Compound & Space group & Case & Theory & Remark & Result \\
\hline
VMo$_4$Cr & P4/mmm, No. 123 & - & r²SCAN & - & formation energy relative to the convex hull 86 meV/atom; cohesive energy E$_c$ 5.10 eV atom⁻¹; N(E$_F$) 0.56 per eV per atom; γ$_{band}$ 7.86 mJ/(mol K²); crystal density 9.27 g cm⁻³ \\
Sc5ZrPt6 & Immm & - & r²SCAN & - & formation energy relative to the convex hull 52 meV/atom; cohesive energy E$_c$ 6.24 eV atom⁻¹; N(E$_F$) 0.67 per eV per atom; γ$_{band}$ 19.1 mJ/(mol K²); crystal density 11.46 g cm⁻³; formation enthalpy with spin-orbit coupling -1.225 eV atom⁻¹ \\
ScV$_2$ & P6/mmm, No. 191 & biaxial ε$_∥$ = +1%, (0001) plane & PBEsol+DMFT & - & Sommerfeld constant 9.030 mJ/(mol K²) \\
PtTeS & P3m1, No. 156 & - & r²SCAN+rVV10 & - & formation energy relative to the convex hull 54 meV/atom; cohesive energy E$_c$ 4.28 eV atom⁻¹; N(E$_F$) 0.22 per eV per atom; γ$_{band}$ 1.59 mJ/(mol K²); crystal density 9.37 g cm⁻³; formation enthalpy with spin-orbit coupling -0.366 eV atom⁻¹ \\
Co$_5$Al$_4$ & I4/mmm, No. 139 & biaxial ε$_∥$ = -1.5%, (001) plane & PBEsol+DMFT & - & Sommerfeld constant 39.609 mJ/(mol K²) \\
TaAu$_6$Ni & P4/mmm, No. 123 & - & PBEsol+DMFT & - & Sommerfeld constant 29.856 mJ/(mol K²) \\
clinopyroxene CaCoGe$_2$O$_6$ & - & - & r²SCAN+U & - & phonon entropy S$_{ph}$(50 K) 9 J/(mol K); phonon entropy S$_{ph}$(100 K) 43 J/(mol K); phonon entropy S$_{ph}$(200 K) 121 J/(mol K); phonon entropy S$_{ph}$(298 K) 188 J/(mol K); phonon entropy S$_{ph}$(600 K) 335 J/(mol K); phonon entropy S$_{ph}$(1000 K) 456 J/(mol K) \\
ScAsSe$_3$ & P2$_1$/m, No. 11 & - & r²SCAN & - & lowest zone-center optical phonon frequency (negative if imaginary) 29.52 cm⁻¹; coefficient of linear expansion at room temperature averaged over the three principal axes 17.89 10⁻⁶/K; mean Gruneisen parameter ⟨γ⟩ (300 K) 1.288; C$_p$ at room temperature 121.70 J/(mol K); S(298.15 K) 192.25 J/(mol K) \\
YMg$_{16}$Al$_{12}$ & R3m, No. 160 & - & r²SCAN & - & formation energy relative to the convex hull 12 meV/atom; cohesive energy E$_c$ 2.64 eV atom⁻¹; N(E$_F$) 0.29 per eV per atom; γ$_{band}$ 19.4 mJ/(mol K²); crystal density 2.30 g cm⁻³ \\
TiPt$_{14}$Cu & P4/mmm, No. 123 & - & r²SCAN & - & formation energy relative to the convex hull 37 meV/atom; cohesive energy E$_c$ 5.78 eV atom⁻¹; N(E$_F$) 1.14 per eV per atom; γ$_{band}$ 43.0 mJ/(mol K²); crystal density 19.64 g cm⁻³; formation enthalpy with spin-orbit coupling -0.266 eV atom⁻¹ \\
Sc$_3$PdGa$_2$ & P4/mmm, No. 123 & - & PBEsol+DMFT & - & Sommerfeld constant 5.916 mJ/(mol K²) \\
Zr2CoNiSb2 & I-42d & - & r²SCAN & - & formation energy relative to the convex hull 23 meV/atom; cohesive energy E$_c$ 5.03 eV atom⁻¹; N(E$_F$) 0.49 per eV per atom; γ$_{band}$ 6.90 mJ/(mol K²); crystal density 7.99 g cm⁻³; formation enthalpy with spin-orbit coupling -0.720 eV atom⁻¹ \\
HfNb$_3$C$_4$ & Pm$\bar{3}$m, No. 221 & - & PBEsol+DMFT & - & Sommerfeld constant 6.800 mJ/(mol K²) \\
Lu2AlSi2 & Immm & - & r²SCAN & - & formation energy relative to the convex hull 0.0 meV/atom; cohesive energy E$_c$ 5.05 eV atom⁻¹; N(E$_F$) 0.44 per eV per atom; γ$_{band}$ 5.20 mJ/(mol K²); crystal density 7.62 g cm⁻³ \\
Ca$_2$Ag$_3$Ga$_4$Al & P$\bar{4}$m2, No. 115 & - & r²SCAN & - & formation energy relative to the convex hull 61 meV/atom; cohesive energy E$_c$ 3.10 eV atom⁻¹; N(E$_F$) 0.41 per eV per atom; γ$_{band}$ 9.7 mJ/(mol K²); crystal density 5.82 g cm⁻³ \\
amorphous Zn48Ge30Ga12W10 oxide & - & - & r²SCAN+rVV10 & a learned potential made the glass & S$_{vib}$(300 K) 2.56 k_B per atom; ZPE 69.4 meV/atom \\
Sr$_2$NiCuSb$_2$ & P$\bar{6}$m2, No. 187 & biaxial ε$_∥$ = -2.4%, (0001) plane & PBEsol+DMFT & - & Sommerfeld constant 7.038 mJ/(mol K²) \\
PdRh$_2$Te$_4$ & C2/m, No. 12 & - & r²SCAN & - & formation energy relative to the convex hull 19 meV/atom; cohesive energy E$_c$ 3.86 eV atom⁻¹; N(E$_F$) 0.46 per eV per atom; γ$_{band}$ 7.56 mJ/(mol K²); crystal density 8.49 g cm⁻³; formation enthalpy with spin-orbit coupling -0.413 eV atom⁻¹ \\
MnPd$_7$Sb$_2$As$_2$ & I4/mmm, No. 139 & - & r²SCAN & - & formation energy relative to the convex hull 79 meV/atom; cohesive energy E$_c$ 3.92 eV atom⁻¹; N(E$_F$) 0.38 per eV per atom; γ$_{band}$ 10.7 mJ/(mol K²); crystal density 8.74 g cm⁻³; formation enthalpy with spin-orbit coupling -0.356 eV atom⁻¹ \\
Fe$_2$Ni$_6$Ga & C2/m, No. 12 & - & r²SCAN & - & formation energy relative to the convex hull 45 meV/atom; cohesive energy E$_c$ 4.60 eV atom⁻¹; N(E$_F$) 0.72 per eV per atom; γ$_{band}$ 15.21 mJ/(mol K²); crystal density 8.85 g cm⁻³ \\
V$_3$Ru$_5$CuGe & R$\bar{3}$m, No. 166 & - & r²SCAN, harmonic, at constant volume & - & harmonic heat capacity C$_V$ at 298 K (r2SCAN) 230 J/(mol K) \\
PdSnBi$_2$ & Cmmm, No. 65 & in the PdSnSb$_2$ lattice & PBEsol+DMFT & - & Sommerfeld constant 5.072 mJ/(mol K²) \\
MoNi$_5$Pt$_6$ & Immm, No. 71 & - & r²SCAN & - & formation energy relative to the convex hull 6 meV/atom; cohesive energy E$_c$ 5.43 eV atom⁻¹; N(E$_F$) 0.70 per eV per atom; γ$_{band}$ 19.8 mJ/(mol K²); crystal density 16.08 g cm⁻³; formation enthalpy with spin-orbit coupling -0.175 eV atom⁻¹ \\
FeIr$_3$ & P4/mmm, No. 123 & biaxial ε$_∥$ = +3.6%, (110) plane & PBEsol+DMFT & - & Sommerfeld constant 19.756 mJ/(mol K²) \\
Mg$_2$NiAu & P4/mmm, No. 123 & - & r²SCAN & - & formation energy relative to the convex hull 87 meV/atom; cohesive energy E$_c$ 3.20 eV atom⁻¹; N(E$_F$) 0.43 per eV per atom; γ$_{band}$ 4.04 mJ/(mol K²); crystal density 8.08 g cm⁻³; formation enthalpy with spin-orbit coupling -0.334 eV atom⁻¹ \\
CoNiW$_2$As$_4$ & P$\bar{3}$m1, No. 164 & in the CoNiW$_2$P$_4$ lattice & PBEsol+DMFT & - & Sommerfeld constant 6.616 mJ/(mol K²) \\
Y$_4$GeSe$_2$ & Cmcm, No. 63 & - & r²SCAN+rVV10 & - & formation energy relative to the convex hull 90 meV/atom; cohesive energy E$_c$ 5.32 eV atom⁻¹; N(E$_F$) 0.50 per eV per atom; γ$_{band}$ 8.26 mJ/(mol K²); crystal density 5.47 g cm⁻³ \\
Ti$_3$MoC$_4$ & I4/mmm, No. 139 & - & r²SCAN & - & formation energy relative to the convex hull 42 meV/atom; cohesive energy E$_c$ 7.04 eV atom⁻¹; N(E$_F$) 0.28 per eV per atom; γ$_{band}$ 5.28 mJ/(mol K²); crystal density 5.91 g cm⁻³ \\
trinickel nitride (Ni3N) & P6$_3$22, No. 182 & biaxial ε$_∥$ = +2.4%, (10$\bar{1}$0) plane & PBEsol+DMFT & - & Sommerfeld constant 8.936 mJ/(mol K²) \\
ordered Mg$_{0.5}$Cd$_{0.5}$Se & I$\bar{4}$2d, No. 122 & - & r²SCAN+rVV10 & - & phonon entropy S$_{ph}$(50 K) 12.6 J/(mol K); phonon entropy S$_{ph}$(100 K) 30.0 J/(mol K); phonon entropy S$_{ph}$(200 K) 56.8 J/(mol K); phonon entropy S$_{ph}$(298 K) 75.0 J/(mol K); phonon entropy S$_{ph}$(600 K) 108.8 J/(mol K); phonon entropy S$_{ph}$(1000 K) 134.0 J/(mol K) \\
NiPt$_2$Se$_6$ & C2/m, No. 12 & - & r²SCAN+rVV10 & - & formation energy relative to the convex hull 30 meV/atom; cohesive energy E$_c$ 4.09 eV atom⁻¹; N(E$_F$) 0.11 per eV per atom; γ$_{band}$ 2.34 mJ/(mol K²); crystal density 7.86 g cm⁻³; formation enthalpy with spin-orbit coupling -0.376 eV atom⁻¹ \\
ordered In$_{0.75}$Ga$_{0.25}$Sb & P$\bar{4}$3m, No. 215 & - & r²SCAN+rVV10 & - & C$_V$,m at 50 K 21.8 J/(mol K); C$_V$,m at 100 K 37.4 J/(mol K); C$_V$,m at 200 K 46.0 J/(mol K); C$_V$,m at 298 K 48.0 J/(mol K); C$_V$,m at 600 K 49.4 J/(mol K); C$_V$,m at 1000 K 49.8 J/(mol K) \\